DFT results

We ran r2SCAN+rVV10 on Cs5BiNbO3 [Cmc21] and found that its D_calc is 4.22 g/cc, its formation energy ΔEcp relative to the most competing phases is 81 meV/atom, its cohesive energy (E_coh) is 3.75 eV atom⁻¹ and its DOS at the Fermi level is 0.14 per eV per atom.